Computed values

r²SCAN run on K2VO2F3(100) surface in Pnma, no. 62, 2 O termination above K, F, V and KF finished: O surface-atom displacement along the outward normal, referenced to the slab center = -0.03 Å
r²SCAN run on Ni2VAl in Fm-3m, (111) surface, ending in half a plane of Al over Ni finished: Al surface-atom displacement along the outward normal, referenced to the slab center = -0.19 Å
r²SCAN run on Ti6ON2(0001) surface in P-31m, no. 162, 3 Ti termination above ON2 finished: Ti surface-atom displacement along the outward normal, referenced to the slab center = -0.04 Å
r²SCAN run on zinc orthosilicate-III(210) surface, O termination above Zn and O finished: O surface-atom displacement along the outward normal, referenced to the slab center = 0.01 Å
r²SCAN run on YHfAu4(100) surface in P4/mmm, no. 123, a half layer of YAu2 termination above HfAu2 finished: Y surface-atom displacement along the outward normal, referenced to the slab center = -0.07 Å, Au surface-atom displacement along the outward normal, referenced to the slab center = -0.33 Å
r²SCAN run on Zr5CuSn3 in P63/mcm, (0001) surface, ending in half a plane of Zr2Cu over Zr3Sn3 finished: Zr surface-atom displacement along the outward normal, referenced to the slab center = -0.21 Å, Cu surface-atom displacement along the outward normal, referenced to the slab center = -0.27 Å
r²SCAN run on GaAlP2(112) surface in P-4m2, no. 115, GaAlP2 termination above GaAlP2 finished: P surface-atom displacement along the outward normal, referenced to the slab center = 0.18 Å, Ga surface-atom displacement along the outward normal, referenced to the slab center = -0.43 Å, Al surface-atom displacement along the outward normal, referenced to the slab center = -0.43 Å
r²SCAN run on CuAu2F8(001) surface in P21/c, no. 14, a half layer of Au2F6 termination above F finished: Au surface-atom displacement along the outward normal, referenced to the slab center = -0.05 Å
r²SCAN run on Pd2TiIn in Fm-3m, (110) surface, ending in Pd2TiIn over Pd2TiIn finished: Pd surface-atom displacement along the outward normal, referenced to the slab center = -0.13 Å, Ti surface-atom displacement along the outward normal, referenced to the slab center = -0.12 Å, In surface-atom displacement along the outward normal, referenced to the slab center = 0.18 Å
r2SCAN+rVV10 run on caesium tetrabromozincate(001) surface in Pnma, no. 62, Cs termination above 2 Br finished: Cs surface-atom displacement along the outward normal, referenced to the slab center = 0.03 Å
r2SCAN+U run on Rh2O3(II)-type iron sesquioxide(100) surface, O termination above Fe finished: O surface-atom displacement along the outward normal, referenced to the slab center = -0.07 Å
r²SCAN run on YAuAl(001) surface in Pnma, no. 62, Al termination above Au finished: Al surface-atom displacement along the outward normal, referenced to the slab center = 0.00 Å
r²SCAN run on Li4Si2H in Cmmm, (010) surface, ending in half a plane of Li2H over Li finished: H surface-atom displacement along the outward normal, referenced to the slab center = 0.09 Å